Computed values

Y2Zn5Ga (Cmcm)
functional: r2SCAN meta-GGA
absorption of a small sphere in water (400 to 700 nm): 18 μm²/μm³
absorption of a small sphere in water (700 to 1350 nm): 5.3 μm²/μm³

Ca2NiRhSi2 (P-4m2)
functional: r2SCAN meta-GGA
absorption of a small sphere in water (400 to 700 nm): 23 μm²/μm³
absorption of a small sphere in water (700 to 1350 nm): 8.2 μm²/μm³

Rh₂ZnIn (Fm3̄m)
functional: r2SCAN meta-GGA
absorption of a small sphere in water (400 to 700 nm): 18 μm²/μm³
absorption of a small sphere in water (700 to 1350 nm): 7.2 μm²/μm³

Ca₃NiZn₃ (C2/m)
functional: r2SCAN meta-GGA
absorption of a small sphere in water (400 to 700 nm): 29 μm²/μm³
absorption of a small sphere in water (700 to 1350 nm): 5.2 μm²/μm³

Sc₂ZrP₂ (P4/mbm)
functional: r2SCAN meta-GGA
absorption of a small sphere in water (400 to 700 nm): 14 μm²/μm³
absorption of a small sphere in water (700 to 1350 nm): 7.2 μm²/μm³

Pt₂NiIn (P4/mmm)
functional: r2SCAN meta-GGA
absorption of a small sphere in water (400 to 700 nm): 15 μm²/μm³
absorption of a small sphere in water (700 to 1350 nm): 3.7 μm²/μm³